crystal, space group, functional, result
IrOY₃, No. 63, DFT (r2SCAN), average interband ε₂ between 800 and 2500 nm 26
CuGaZn₃, No. 63, DFT (r2SCAN), imaginary part of the dielectric constant due to interband transitions at 3 eV 16; imaginary part of the dielectric constant due to interband transitions at 5 eV 3.7
AlCu₂Y₄Zn, No. 166, DFT (r2SCAN), reflectance at a wavelength of 450 nm 42 %; reflectance at a wavelength of 550 nm 44 %; reflectance at a wavelength of 633 nm 47 %; reflectance at a wavelength of 650 nm 48 %
AlSb/In₀.₅Ga₀.₅As₀.₅Sb₀.₅ heterojunction grown on AlSb(110), -, HSE06 with spin–orbit coupling, conduction band step from the first layer to the second layer -1.141 eV; valence band step from the second layer to the first layer -0.220 eV; computed band gap of the first layer 1.543 eV; computed band gap of the second layer 0.181 eV